a learned potential predicts that Ga–As–S glass (11 at.% Ga, 9 at.% As and 80 at.% S) has a dens. of 2.507 g/cm^3, a number density n of 37.679 atoms/nm³ and an average coordination number of 2.348. r²SCAN+rVV10 predicts that Al2Te3 (space group Cc, #9) (ISPIN = 1) has a crystallographic density Dx of 4.54 g/cm^3 and a cohesive energy of 3.52 eV/atom. When Al2Te3 (hexagonal, P63mc) is measured, the density is 4.5 g/cm³. When Al2Te3 (phase not stated) is measured, the cohesive energy is 3.36 eV per atom (heats of formation). r²SCAN+rVV10 gives Zr-doped HfO2 glass (17 cation % Zr) (remark: a learned potential made the glass) a mass density ρm of 8.78 g/cm^3. r²SCAN+U predicts that CoCr3P6O24 (space group P1, #1) has a crystallographic density Dx of 3.12 g/cm^3. r²SCAN+U gives CeOCl (space group P4/nmm, #129) a crystallographic density Dx of 5.55 g/cm^3. Experimentally, it has a density of 5.5 g/cm³ (tetragonal). r²SCAN gives Cu2CaP2 (space group P-3m1, #164) a crystallographic density Dx of 4.405 g/cm^3, a mean NN distance of 2.433 Å, a cell parameter a of 3.848 Å, a cell length c of 6.736 Å and an avg. NN distance at the Ca site (6 neighbors) of 2.905 Å. r²SCAN+rVV10 predicts that HfAlZrTaOx glass (Hf:Al:Zr:Ta = 60:16:16:8) (remark: a learned potential made the glass) has a mass density ρm of 7.89 g/cm^3. r²SCAN predicts that AlGa3O3 (space group C2/m, #12) has a crystallographic density Dx of 5.37 g/cm^3, a formation energy with respect to competing phases of 157 meV atom⁻¹, a cohesive energy of 4.73 eV/atom and a Fermi-level density of states of 0.16 per eV per atom. r²SCAN+rVV10 gives In4SeS4 (space group C2/m, #12) a crystallographic density Dx of 5.34 g/cm^3, a cohesive energy of 3.50 eV/atom and a Fermi-level density of states of 0.22 per eV per atom. r²SCAN+rVV10 gives V5La2Sb3 (space group Amm2, #38) a crystallographic density Dx of 6.47 g/cm^3, a formation energy with respect to competing phases of 47 meV atom⁻¹, a cohesive energy of 4.83 eV/atom and a Fermi-level density of states of 0.44 per eV per atom. r²SCAN predicts that MoVC (space group Pna2_1, #33) has a crystallographic density Dx of 7.58 g/cm^3, a formation energy with respect to competing phases of 50 meV atom⁻¹, a cohesive energy of 6.35 eV/atom and a Fermi-level density of states of 0.55 per eV per atom. r²SCAN+rVV10 gives Cu2S (space group Pn-3m, #224) a crystallographic density Dx of 4.53 g/cm^3, a formation energy with respect to competing phases of 146 meV atom⁻¹ and a cohesive energy of 3.86 eV/atom. As measured, Cu2S (phase not stated) has a cohesive energy of 3.55 eV per atom (heats of formation). As measured, Cu2S (α, orthorhombic) has a density of 5.8 g/cm³.